First-principles data

compound, symmetry, theory, cell volume per atom [A^3/atom]
Tl₂MnAcCl₈, P1̄, r2SCAN+U+rVV10, 27.7